| Compound | Space group | System | Functional | Formation energy with the Fermi level at midgap [eV] |
|---|---|---|---|---|
| gallium sesquisulfide (Ga$_2$S$_3$) | No. 44 | S monovacancy ($\mathrm{V_{S}}$), site 2a at 0 0 0.24, in the growth that favours it most | r2SCAN with HSE06 band edges | 0.62 |